Calculated properties

LaRhAuAl2 (P4/nmm, No. 129) by DFT-r2SCAN -> elastic constant (C11) 189 GPa, elastic constant (C12) 75.0 GPa, elastic constant (C13) 79.9 GPa, elastic constant (C33) 147 GPa, elastic constant (C44) 43.6 GPa, elastic constant (C66) 51.2 GPa